Compound; Symmetry; Case; Theory; Result; experiment
P4/mbm Nb3B2(100) on I41/amd HfSiO4(100); -; -; r2SCAN+rVV10; "shortest interatomic distance across the interface 2.20 Å; interface dipole potential step ΔV 0.04 eV"; -
CsMnCl₃·2H₂O; Pcca; -; r2SCAN+U; "u_rms(O) along a at 298 K 0.154 Å; root mean square displacement (RMSD) of O along the crystallographic b axis at 298 K 0.187 Å; root-mean-square displacement of oxygen along the c axis at 298 K 0.167 Å; u_rms(H) along a at 298 K 0.189 Å; root mean square displacement (RMSD) of H along the crystallographic b axis at 298 K 0.241 Å; root-mean-square displacement of hydrogen along the c axis at 298 K 0.208 Å"; -
ordered GaSe₀.₅S₀.₅; P6̄m2; -; G0W0@r2SCAN (with r2SCAN's spin-orbit coupling added); "theoretical smallest direct gap from G0W0 with spin-orbit coupling 2.43 eV; theoretical energy of the minimum direct gap above Eg in G₀W₀ with SO coupling 0.00 eV"; -
indium selenide (InSe); -; two-dimensional (2D) nanosheet, uniaxially strained by +0.8% along a shortest lattice vector; PBEsol+D3(BJ); "elastic strain energy 0.204 meV atom⁻¹; uniaxial membrane stress (negative in compression) 0.415 N/m"; -
InAl3P2SbAs; Amm2; at 4.5 GPa; PBEsol; minimum optical phonon frequency ω_min at the Γ point (imaginary modes negative) -27.62 cm-1; -
hafnium zirconium iron silicide (HfZrFeSi₂); C2/m; -; r2SCAN; "elastic stiffness C11 276 GPa; elastic stiffness C12 123 GPa; elastic stiffness C13 42.8 GPa; elastic stiffness C22 253 GPa; elastic stiffness C23 93.9 GPa; elastic stiffness C33 293 GPa"; -
silver zinc indium sulfide (AgZn₂InS₄); I4̄2m; N-for-S substitution (NS); r2SCAN with HSE06 band edges; PL FWHM (300 K, electron capture, initial charge 0) 0.25 eV; -
L12 Ni₃Mn; -; -; MVS; "average DOS within approximately ±0.2 eV of the Fermi level 0.721 states/eV per atom; average Fermi velocity 3.557 10⁵ m/s; spin polarization near the Fermi level -56.19 %; largest on-site spin moment 3.559 μB"; ordered moment = 3.18 μB (powder, for Mn, ordered, W = 0.905, neutron diffraction)
MnAs₂F₁₂; I4̄2d; -; r2SCAN+U; theoretical Eg^dir 4.76 eV; -
Ti-Ru compound Ti₂Ru; Cmcm; -; r2SCAN; "interband ε2 at 3 eV 23; interband ε2 at 5 eV 13"; -
RbCeO(AsO4); C2/c; -; HSE06; "theoretical Eg^dir 3.95 eV; theoretical electronic band gap Eg with SOC included 3.84 eV; theoretical smallest same-k valence-to-conduction gap with SOC 3.84 eV"; -
V-W-Mo compound VW₅Mo₄; P4/mmm; -; r2SCAN; "L* (CIELAB colour) 79; color coordinate a* 2; CIELAB b* (+ yellow, − blue) 0.00; C* (CIELAB color) 2"; -